r2SCAN+rVV10 predicts that Fm-3m ThN(100) on R-3 ZnTiO3(0001) has a minimum interfacial distance of 2.06 Å and an interface dipole potential of -0.80 eV.
r2SCAN+rVV10 predicts that P63/mmc V2AlC(10-10) on top of P42/mnm ZnF2(100) has a minimum interfacial distance of 1.89 Å and an interface dipole potential of -1.02 eV.
r2SCAN+rVV10 predicts that P4/mmm MnPt(110) on top of Pnma InSbS3(001) has a minimum interfacial distance of 2.35 Å and an interface dipole potential of -0.07 eV.
r2SCAN+rVV10 predicts that Fm-3m NdTe(100) on Fd-3m Ag2MoO4(110) has a minimum interfacial distance of 2.16 Å and an interface dipole potential of -1.32 eV.
r2SCAN+rVV10 predicts that Pnma PtSi(101) on top of R-3m Bi2Se3(0001) has a minimum interfacial distance of 2.55 Å and an interface dipole potential of 0.25 eV.
r2SCAN+rVV10 predicts that I4/mcm Mo5Si3(110) on R-3m MgAl2Se4(0001) has a minimum interfacial distance of 2.69 Å and an interface dipole potential of 0.94 eV.
r2SCAN+rVV10 gives Fm-3m NiSi2(110) on top of Fd-3m Ca2Ta2O7(110) a minimum interfacial distance of 1.72 Å and an interface dipole potential of 0.803 eV.
r2SCAN+rVV10 predicts that Pbcn Mo2C(010) on P4/ncc Sr3SiO5(110) has a minimum interfacial distance of 1.92 Å and an interface dipole potential of 2.70 eV.
r2SCAN+rVV10 predicts that Cmcm V2B3(010) on P63/mmc WSe2(0001) has a minimum interfacial distance of 2.44 Å and an interface dipole potential of 0.226 eV.
r2SCAN+rVV10 gives Pm-3m LaZn(100) on top of C2/m Ga2O3(100) a minimum interfacial distance of 2.21 Å and an interface dipole potential of -1.00 eV.
r2SCAN+rVV10 gives Fd-3m ZrW2(110) on top of C2/m Al2O3(100) a minimum interfacial distance of 2.27 Å and an interface dipole potential of 1.53 eV.
r2SCAN+rVV10 gives Cmcm ZrSi(010) on top of Fd-3m La2Hf2O7(110) a minimum interfacial distance of 2.04 Å and an interface dipole potential of 1.49 eV.
r2SCAN+rVV10 gives Pm-3m VIr3(110) on top of Fm-3m PbSe(110) a minimum interfacial distance of 2.48 Å.
r2SCAN+rVV10 gives Fm-3m Pt(110) on top of Fm-3m HfO2(110), fit 4 a minimum interfacial distance of 2.12 Å and an interface dipole potential of 1.75 eV.
r2SCAN+rVV10 gives P42/mnm RuO2(100) on top of F-43m BeTe(110) a minimum interfacial distance of 1.47 Å and an interface dipole potential of 0.940 eV.
r2SCAN+rVV10 gives Pm-3m CoGa(111) on top of P63mc CdS(10-10) a minimum interfacial distance of 2.14 Å and an interface dipole potential of -0.47 eV.